Calculated properties

- rhombohedral HfZrN2Cl2 (R3m), atomically thin sheet, 3-layer-thick film: MACE-MPA-0+D3(BJ) (machine-learned potential) cleavage energy 0.3 J/m^2
- rhombohedral Al2TeSe (R3m), atomically thin sheet, 3-layer-thick film: PBE+D3(BJ) cleavage energy 0.3 J/m^2